Sc3FeC4 [Immm] by PBEsol+DMFT => electronic heat capacity coefficient γ 10.632 mJ/(mol K²); vs measured: Sommerfeld coefficient = 16.96 mJ/(mol K²) (from linear C/T vs T^2 fit between 7 and 14 K, specific heat)
Ba₄In₃Ga [Pmm2] by DFT (r2SCAN) => energy above hull 41 meV/atom, cohesive energy 2.79 eV/atom, states at Fermi level 0.31 per eV per atom, unenhanced Sommerfeld coefficient 5.84 mJ/(mol K²), density 4.99 g/cm³
TaNb2Au6 [R-3m], at 8 GPa by PBEsol+DMFT => electronic heat capacity coefficient γ 6.696 mJ/(mol K²)
Cs₂YbCl₄ [I4/mmm] by r2SCAN+rVV10 => vibrational entropy (50 K) 76.3 J/(mol K), vibrational entropy (100 K) 161.7 J/(mol K), vibrational entropy (200 K) 268.8 J/(mol K), vibrational entropy (298 K) 335.3 J/(mol K), vibrational entropy (600 K) 455.7 J/(mol K), vibrational entropy (1000 K) 544.6 J/(mol K)
Mg₃MnTe₄ [Pmn2₁] by r2SCAN+rVV10 => isochoric heat capacity (50 K) 78.4 J/(mol K), isochoric heat capacity (100 K) 133.6 J/(mol K), isochoric heat capacity (200 K) 176.8 J/(mol K), isochoric heat capacity (298 K) 188.8 J/(mol K), isochoric heat capacity (600 K) 196.8 J/(mol K), isochoric heat capacity (1000 K) 198.4 J/(mol K)
TiNiGe [Pnma], ε_biax = -0.75% in the (001) plane by PBEsol+DMFT => electronic heat capacity coefficient γ 0.912 mJ/(mol K²)
Ba2Pd6BiSb [C2/m] by r2SCAN+rVV10 => energy above hull 55 meV/atom, cohesive energy 4.24 eV/atom, states at Fermi level 0.43 per eV per atom, unenhanced Sommerfeld coefficient 10.1 mJ/(mol K²), density 8.59 g/cm³, formation energy with spin-orbit coupling -0.580 eV/atom
Ni₃Al₂B₂ [Cmmm] by DFT (r2SCAN) => energy above hull 82 meV/atom, cohesive energy 5.17 eV/atom, states at Fermi level 0.26 per eV per atom, unenhanced Sommerfeld coefficient 4.34 mJ/(mol K²), density 6.04 g/cm³
La5Mg2Sn [I4/mmm] by DFT (r2SCAN) => energy above hull 90 meV/atom, cohesive energy 3.55 eV/atom, states at Fermi level 1.02 per eV per atom, unenhanced Sommerfeld coefficient 19.28 mJ/(mol K²), density 5.53 g/cm³, formation energy with spin-orbit coupling -0.255 eV/atom
Ag₂CdSiSeS₃ [Cm] by DFT (r2SCAN) => vibrational entropy (50 K) 60.8 J/(mol K), vibrational entropy (100 K) 126.4 J/(mol K), vibrational entropy (200 K) 225.6 J/(mol K), vibrational entropy (298 K) 295.2 J/(mol K), vibrational entropy (600 K) 427.2 J/(mol K), vibrational entropy (1000 K) 527.2 J/(mol K)
Ca₃Zn₂In [P4/mmm] by DFT (r2SCAN) => energy above hull 41 meV/atom, cohesive energy 2.28 eV/atom, states at Fermi level 0.52 per eV per atom, unenhanced Sommerfeld coefficient 7.32 mJ/(mol K²), density 3.94 g/cm³
CrCo₂Zn [P4/mmm] by DFT (r2SCAN) => energy above hull 163 meV/atom, cohesive energy 3.48 eV/atom, states at Fermi level 0.55 per eV per atom, unenhanced Sommerfeld coefficient 5.16 mJ/(mol K²), density 8.32 g/cm³
Sc₂P₃N₇ [P4̄2₁m] by DFT (r2SCAN) => vibrational entropy (50 K) 4 J/(mol K), vibrational entropy (100 K) 23 J/(mol K), vibrational entropy (200 K) 83 J/(mol K), vibrational entropy (298 K) 143 J/(mol K), vibrational entropy (600 K) 294 J/(mol K), vibrational entropy (1000 K) 431 J/(mol K)
CaY2Al [P4/mmm] by DFT (r2SCAN) => energy above hull 89 meV/atom, cohesive energy 3.64 eV/atom, states at Fermi level 0.72 per eV per atom, unenhanced Sommerfeld coefficient 6.76 mJ/(mol K²), density 3.33 g/cm³
CaAgSi₂ [Pnma] by DFT (r2SCAN) => energy above hull 50 meV/atom, cohesive energy 3.91 eV/atom, states at Fermi level 0.28 per eV per atom, unenhanced Sommerfeld coefficient 2.60 mJ/(mol K²), density 4.23 g/cm³
NiPdGe₂ [Pmn2₁] by DFT (r2SCAN) => energy above hull 45 meV/atom, cohesive energy 4.42 eV/atom, states at Fermi level 0.28 per eV per atom, unenhanced Sommerfeld coefficient 2.60 mJ/(mol K²), density 8.71 g/cm³